DFT results

formula; space group; functional; result
Fe₈Hg; No. 139; DFT-PBEsol; "unit cell volume 220.8 Å³; number of formula units Z 2"
Mg₂NiFeO₄; No. 74; r2SCAN+U; "unit cell volume 304.0 Å³; number of formula units Z 4"
InGaTe₂; No. 186; DFT (LDA); "unit cell volume 247.4 Å³; number of formula units Z 2; volume per atom 30.93 Å³"
Hf3ZrCN3; P4/mmm; r2SCAN+D3(BJ)-ATM+SOC; "unit cell volume 95.01 Å³; number of formula units Z 1"
Na₂Zn₃(SeO₃)₄; No. 15; rVV10; "unit cell volume (84 atoms) 1215 Å³; volume per atom 14.47 Å³"
ScGe₂SbS₅; No. 156; DFT (LDA); unit cell volume (Z = 1) 180.4 Å³
In₃Al₂Ga₂Sb₂As₅; No. 8; PET-OMat-S (machine-learned potential); unit cell volume (Z = 2) 778.6 Å³
Mo₅Al; No. 12; SevenNet-0 (machine-learned potential); "unit cell volume 190.1 Å³; number of atoms in the cell 12; volume per atom 15.84 Å³"
TiNi₆Ga; No. 123; DFT-PBEsol; unit cell volume (8 atoms) 88.80 Å³
BaMg₂(PO₄)₂; No. 147; DFT-r2SCAN; unit cell volume (Z = 1) 199.2 Å³
CaMg₃H₄N₄; No. 3; AM05; "unit cell volume 126.0 Å³; number of atoms in the cell 12"
Mg₆La₄CuAg; No. 42; DFT-HSE06; unit cell volume (Z = 4) 1296 Å³
lanthanum silver oxysulfide (LaAgOS); No. 129; DFT-PBE; "unit cell volume 152.2 Å³; number of atoms in the cell 8"
KH₄ClF₄; No. 5; r2SCAN+rVV10; "unit cell volume 247.2 Å³; number of atoms in the cell 20; volume per atom 12.36 Å³"
Nb₄InC₂P; No. 187; SevenNet-0 (machine-learned potential); "unit cell volume 119.9 Å³; number of atoms in the cell 8"
Ta2Ni3Ga; P63/mmc; DFT-r2SCAN; unit cell volume (Z = 2) 158.5 Å³
NiCu₄Al₂; No. 160; DFT-PBE; unit cell volume (hexagonal axes, 21 atoms) 267.6 Å³
RbCuTeO₃; No. 11; DFT-r2SCAN; unit cell volume (Z = 2) 233.5 Å³
ordered Sn₀.₆Ge₀.₄; No. 8; GFN1-xTB (tight binding); unit cell volume (20 atoms) 589.2 Å³
BiSbSe₂Cl₂; No. 11; PBE+D3; "unit cell volume (12 atoms) 341.2 Å³; volume per atom 28.44 Å³"
Zn₂Pt₃O₈; No. 166; DFT-r2SCAN; unit cell volume (hexagonal axes, 39 atoms) 455.9 Å³
ZnAg3; P63/mmc; DFT-PBEsol; "unit cell volume (8 atoms) 127.4 Å³; volume per atom 15.93 Å³"
C₁₂H₁₂N₂Te₂; No. 2; PET-OMAD-S+D3(BJ) (machine-learned potential); "unit cell volume 296.0 Å³; number of formula units Z 1"
SrNdPd2As2; Imm2; MACE-MPA-0 (machine-learned potential); "unit cell volume 542.6 Å³; number of formula units Z 4"
GeSiO₄; No. 20; DFT-PBEsol; "unit cell volume 347.2 Å³; number of formula units Z 4; volume per atom 14.47 Å³"
BaSrMg₂Ge₂; No. 31; DFT-PBE; "unit cell volume 331.6 Å³; number of formula units Z 2; volume per atom 27.63 Å³"
Ta₄GaGeC₂; No. 187; DFT-r2SCAN; "unit cell volume 113.3 Å³; number of formula units Z 1; volume per atom 14.17 Å³"
Sr2FeI6; Fm-3m; DFT (LDA); "unit cell volume 1136 Å³; number of atoms in the cell 36; volume per atom 31.57 Å³"
frankdicksonite (barium difluoride); -; WC; unit cell volume (Z = 4) 235.5 Å³
Mn₂BiAsO₆; No. 36; PBE+U; unit cell volume (Z = 4) 569.2 Å³
Al₂WO₆; No. 162; PET-OMat-S+D3(BJ) (machine-learned potential); "unit cell volume (9 atoms) 85.72 Å³; volume per atom 9.525 Å³"
ZrNiGe; P63mc; PET-OMat-S (machine-learned potential); "unit cell volume 96.47 Å³; number of atoms in the cell 6"